Calculated properties

Q: What does r2SCAN with HSE06's shift give for amorphous Ge₃₆Te₁₉Se₄₅ (remark: a learned potential made the glass; this method failed a lab check: Tauc gap, between like materials)?
A: The theoretical optical gap E_opt from Tauc extrapolation is 0.975 eV.